First-principles data

Calculations on monoclinic Sn6Ge7Si3 [Pm, #6] with r²SCAN yield a volume of the unit cell of 426.5 Å³ and a number of atoms in the cell of 16. With PET-OMAD-S (machine-learned potential), we obtain for tetragonal Cu4Ge [I4/m, #87] a volume of the unit cell of 120.3 Å³ and a number of formula units Z of 2. With r²SCAN, we obtain for hexagonal Y3AuAl3Ge2 [P-62m, #189] a volume of the unit cell of 182.5 Å³ and a number of formula units Z of 1. Calculations on trigonal MgAu2ZnAl [P3m1, #156] with SevenNet-0 (machine-learned potential) yield a volume of the unit cell of 93.96 Å³ and a number of formula units Z of 1. Calculations on trigonal SnSi5C6 [P3m1, #156] with GFN1-xTB (tight binding) yield a volume of the unit cell of 139.1 Å³ and a number of atoms in the cell of 12. With PBEsol, we obtain for tetragonal LaPdAsF [P4/nmm, #129] a volume of the unit cell (8 atoms) of 141.8 Å³ and a volume per atom of 17.72 Å³. With PET-OMat-S (machine-learned potential), we obtain for tetragonal Mn2InSn [P4/mmm, #123] (remark: not the ground state) a volume of the unit cell of 71.90 Å³ and a number of atoms in the cell of 4. Calculations on tetragonal ZnPb2 [I4/mcm, #140] with PBE yield a volume of the unit cell of 317.5 Å³ and a number of formula units Z of 4. Calculations on monoclinic Be4Ga2Ge3SiN10 [P2_1, #4] with r2SCANh yield a volume of the unit cell of 375.2 Å³ and a number of formula units Z of 2. With MACE-MPA-0 (machine-learned potential), we obtain for CsCl-type YZn a volume of the unit cell of 45.73 Å³ and a number of atoms in the cell of 2. With PET-OMat-S (machine-learned potential), we obtain for orthorhombic Ga3As2Sb [Cmc2_1, #36] a volume of the unit cell of 620.0 Å³ and a number of formula units Z of 4. Calculations on TiS3 [P21/m] with r2SCAN+D3 yield a volume of the unit cell (8 atoms) of 147.3 Å³ and a volume per atom of 18.41 Å³.